DFT results

zinc-blende ZnS, Cl-vacancy pair (Cl(S)–V(S)) by HSE06 (remark: the host may rearrange around Cl_S–v_S(-1)) => binding energy (positive if they attract) (Cl_S(+1) + v_S(-2) → Cl_S–v_S(-1)) 1.15 eV
NbHf3C2As2 (No. 156) by r²SCAN => mean Bader basin volume (Hf) 12.4 Å³, mean Bader basin volume (Nb) 13.0 Å³, mean Bader basin volume (C) 14.2 Å³, mean Bader basin volume (As) 22.2 Å³
Ru5Nb2GeB2 (No. 127) by r²SCAN => quadrupole coupling size (Ge) 32.2 MHz, highest NQR line (Ge) 5.37 MHz, field gradient Vzz (B) 0.14 ×10²¹ V/m², field gradient's asymmetry (B) 0.74, quadrupole coupling size (B) 0.139 MHz, highest NQR line (B) 0.075 MHz
BiAl6SbTe4 (No. 129), 2/2 superlattice by PBEsol => volume 24.1 Å³/atom
Pd6TiZr (No. 123) by r²SCAN => states at the Fermi level 0.23 per eV per atom
SnPd3Sc4 (No. 166) by r²SCAN => permittivity at 633 nm (ε1) -1.6, permittivity at 633 nm (ε2) 9.6
Ga2SeS (No. 160), nanosheet, 2 monolayers by PBE0@PBE => calculated smallest direct gap 3.357 eV
Hf5Si4 (P41212), (110) surface, ending in half a plane of Hf over 2 Si by r²SCAN => work function 3.55 eV
MgAg3Ga3 (R-3) by r²SCAN => field gradient Vzz (Ga) -8.20 ×10²¹ V/m², field gradient's asymmetry (Ga) 0.47, quadrupole coupling size (Ga) 33.9 MHz, highest NQR line (Ga) 17.6 MHz
Pnma NdBO3(011) on P42/mnm TiO2(100) by r²SCAN+rVV10 with HSE06 band edges (remark: 4f levels left out) => valence offset (film less substrate) 2.03 eV, conduction offset (film less substrate) 5.08 eV
In3CuSb2Te2 (No. 115) by r²SCAN => volume 32.8 Å³/atom
Ir6Ru5Cr (No. 65) by r²SCAN => plasma frequency 4.69 eV, rms Fermi velocity 3.68 ×10⁵ m/s, resistivity times mean free path 9.21 ×10⁻¹⁶ Ω m², lowest plasma frequency 4.39 eV, highest plasma frequency 4.97 eV, resistivity times mean free path along best axis 8.52 ×10⁻¹⁶ Ω m²
CdAg2GeTe2Se2 (No. 5), N incorporated on the Te sublattice, under the most favorable growth conditions for the defect by r²SCAN+rVV10 with HSE06 band edges => formation energy with Fermi level at valence band top (charge 0) 3.62 eV, formation energy with Fermi level at valence band top (charge -1) 3.68 eV
AlLi2BS4 (No. 82) by r²SCAN => formation energy -1.17 eV/atom
rock-salt SnSb (Fm-3m) by BEEF-vdW => bulk modulus 45 GPa
InCa2SbO6 (No. 12) by r²SCAN => elastic constant (C44) 76.5 GPa, elastic constant (C55) 76.9 GPa, elastic constant (C66) 44.8 GPa, elastic constant (C15) -4.8 GPa, elastic constant (C25) -8.6 GPa, elastic constant (C35) -22.3 GPa
ScGa2 (Imma) by r²SCAN => mean on site force constant (Sc) 98 N/m, mean on site force constant (Ga) 108 N/m
AgCuVO4 (I-4) by r²SCAN => hole mass (in the ab plane) 2.6 m_e, hole mass (along c) 13 m_e
CuCa3 (No. 123) by r²SCAN => formation energy 0.01 eV/atom
MgMn2O4 (Imma) by r²SCAN+U => elastic constant (C11) 287 GPa, elastic constant (C12) 89.5 GPa, elastic constant (C13) 120 GPa, elastic constant (C22) 244 GPa, elastic constant (C23) 143 GPa, elastic constant (C33) 222 GPa
CaIrIn3 (Pnma) by r²SCAN => field gradient Vzz (Ca) 2.24 ×10²¹ V/m², field gradient's asymmetry (Ca) 0.63, quadrupole coupling size (Ca) 2.21 MHz, highest NQR line (Ca) 0.454 MHz
AlIrRuHf (No. 216) by r²SCAN => mean Bader basin volume (Hf) 11.4 Å³, mean Bader basin volume (Ru) 19.6 Å³, mean Bader basin volume (Ir) 24.0 Å³, mean Bader basin volume (Al) 5.9 Å³
Sn3InCa2 (No. 65) by r²SCAN => states at the Fermi level per eV per atom of its element (Ca 3d) 0.31, states at the Fermi level per eV per atom of its element (In 5s) 0.13, states at the Fermi level per eV per atom of its element (In 5p) 0.28, states at the Fermi level per eV per atom of its element (Sn 5s) 0.065, states at the Fermi level per eV per atom of its element (Sn 5p) 0.42
cubic BaSnO3(100)/cubic RuS2(100) heterostructure by r²SCAN+rVV10 with HSE06 band edges => valence offset (film less substrate) -0.461 eV, conduction offset (film less substrate) 0.375 eV